DFT-LDA gives tetragonal MnFe3 (P4/mmm) (remark: other calculations of this phase find no net moment) a magnetic moment of 7.16 μB per formula unit.